Computed values

| Formula | Space group | Theory | Remark | ΔE_mix vs. P213 IrBiSe and P213 IrSbSe [meV atom⁻¹] |
|---|---|---|---|---|
| Ir2BiSbSe2 | P21 | DFT (LDA) | doubtful: it includes the strain energy of another functional's geometry | 5.526 |